* Ni2OSBr2 [Pmm2, no. 25]: rev-vdW-DF2 cell volume 111.0 Å³, number of atoms in the cell 6
* Sn2CdZn3O8 [Pm, no. 6]: PET-OMAD-S+D3(BJ) (machine-learned potential) cell volume 164.8 Å³, number of formula units Z 1
* RbScS2 [R3m]: HSE06 cell volume (hexagonal axes) 292.7 Å³, number of atoms in the cell 12
* Cu5AuZn2 [Pbam]: r2SCAN cell volume 204.0 Å³, number of atoms in the cell 16